hexagonal Hf6NiBi2 in P-62m, No. 189
functional: r2SCAN+rVV10
unit cell volume: 189.7 Å³
number of formula units Z: 1

tetragonal AgCu2Br4 in P-42m, No. 111
functional: PBEsol
unit cell volume (7 atoms): 181.0 Å³

rutile SnO2
functional: r²SCAN
unit cell volume: 72.87 Å³
number of atoms in the cell: 6
volume per atom: 12.15 Å³

La2GeS in I41/amd
functional: r²SCAN
conventional cell volume (16 atoms): 454.4 Å³
volume per atom: 28.40 Å³